Simulation summary

DFT-r2SCAN predicts that TaHf₃SiGe (space group Ama2) has a unit cell volume of 434.2 Å³ and a number of atoms in the cell of 24. B3LYP predicts that Sn₄Ti₉O₂₆ (space group C2/m) has a unit cell volume of 935.2 Å³ and a number of atoms in the cell of 78. DFT-PBE predicts that tetragonal Mo₅Si₃ (space group I4/mcm) has a unit cell volume (32 atoms) of 461.1 Å³. DFT-r2SCAN gives P₂SI₄ (space group Fdd2) a unit cell volume (Z = 8) of 2374 Å³. rev-vdW-DF2 gives Ge₂PBr (space group Pmn2₁) a unit cell volume (Z = 2) of 187.5 Å³. DFT-r2SCAN gives CdCu₄BaO₄ (space group C222₁) a unit cell volume (40 atoms) of 624.8 Å³ and a volume per atom of 15.62 Å³. DFT-PBEsol predicts that Sn₂CuPd₂ (space group P-3m1) has a unit cell volume (Z = 1) of 90.53 Å³. DFT-PBEsol gives Al₅Pd₄Mn (space group P4/mmm) a unit cell volume (Z = 1) of 136.7 Å³ and a volume per atom of 13.67 Å³. DFT-r2SCAN gives Cs2VAsO5 (space group Pma2) a unit cell volume of 386.3 Å³ and a number of atoms in the cell of 18. PET-OMAD-S (machine-learned potential) predicts that Tl2HCl (space group P4/mmm) has a unit cell volume of 109.4 Å³ and a number of atoms in the cell of 4. r²SCAN+rVV10 predicts that Y₃C₉N₁₅ (space group C2/m) has a unit cell volume of 1631 Å³ and a number of atoms in the cell of 108. DFT (LDA) gives antifluorite Mg₂Ge a unit cell volume of 253.3 Å³ and a number of formula units Z of 4.